At the r2SCAN level, Ga₃Ti₄W (space group I4/mmm) shows a 450 nm reflectance of 54 %, a 550 nm reflectance of 53 %, a 633 nm reflectance of 56 % and a 650 nm reflectance of 56 %.

According to r2SCAN+rVV10 with HSE06 band edges, the Fm3̄m LiF (100)/F4̄3m GaAs (100) heterointerface has a VBM of the film relative to the substrate of -5.87 eV and a CBM of the film relative to the substrate of 4.68 eV.

At the HSE06 level, the (Si(Al) + V(O)) complex in sapphire (alumina) (remark: Si_Al–v_O(-3) can rearrange into a lower defect; Si_Al–v_O can rearrange into a lower defect; some electrons of Si_Al(-3) may be the host's own) shows a pairing energy for E_F at the CBM (isolated defects minus complex) of 2.61 eV.

According to r2SCAN+rVV10 with HSE06 band edges, I4/mcm CoSn₂ (110)/P4₂/mnm MgSb₂O₆ (101) (remark: this method failed a lab check: a barrier's change between two metals on one substrate) has a Schottky barrier Φ_n of 0.447 eV and a Schottky barrier Φ_p of 2.83 eV.

At the r2SCAN, from the Fermi surface level, ZrTi (space group P-6m2) shows a mean free-carrier plasma frequency ω_pl of 2.74 eV.

According to r2SCAN, YMgCu2Ga2 (space group P-3m1) has a bulk resistivity times mean free path along the axis where the product is largest of 14.4 ×10⁻¹⁶ Ω m².

At the r2SCAN+rVV10 shifted to the HSE06 gap level, C₄H₁₀I₃NOPb (space group P2₁2₁2₁) shows a n (E ∥ a, λ = 589 nm) of 2.20, an index of refraction for b-polarized light (589 nm) of 2.16 and a refractive index n_c at 589 nm of 2.07.

According to HSE06, AgK₂LiSeTe (space group I2₁2₁2₁) has an electron effective mass m* of 0.20 mₑ.

At the r2SCAN+rVV10 level, C₈₅Si₁₅ glass (2.106 g/cc) (remark: a learned potential made the glass; this method failed its lab check; its conductivities tend to be low) shows an Allen-Feldman thermal conductivity at 100 K of 0.414 W m⁻¹ K⁻¹, an Allen-Feldman thermal conductivity at 150 K of 0.677 W m⁻¹ K⁻¹, an Allen-Feldman thermal conductivity at 200 K of 0.897 W m⁻¹ K⁻¹, an Allen-Feldman thermal conductivity at 250 K of 1.07 W m⁻¹ K⁻¹, an Allen-Feldman thermal conductivity at 400 K of 1.41 W m⁻¹ K⁻¹ and an Allen-Feldman thermal conductivity at 500 K of 1.54 W m⁻¹ K⁻¹.

According to r2SCAN, Au₂Pd₂Sr₅ (space group Cmce) has a shortest Pd–Pd distance of 2.79 Å and a shortest Sr–Au distance of 3.21 Å.

At the r2SCAN+U level, CaCoO₆Si₂ (space group C2/c) (remark: without LO-TO splitting) shows a highest phonon wavenumber at q = 0 (without LO–TO splitting) of 1049 cm^-1.

At the HSE06 level, Co₂GaNb₂Sb (space group I4̄2d) shows a theoretical band-gap energy of 1.26 eV.

According to HSE06, O₅Rb₄W (space group I4) has a theoretical minimum direct band gap of 4.263 eV.

At the r2SCAN with HSE06 band edges level, the Ni₂Ge/Si (110) contact shows a Schottky barrier Φ_n of 0.470 eV and a Schottky barrier Φ_p of 0.649 eV.

According to PET-OMat-S (machine-learned potential), CuHfMn₂ (space group P4/mmm) has an elastic stiffness c44 of 64.44 GPa and a ν_H of 0.321.

At the r2SCAN level, GaLaSi (space group I4₁md) shows a mean imaginary dielectric constant ε₂ due to interband transitions at wavelengths of 800 to 2500 nm of 35.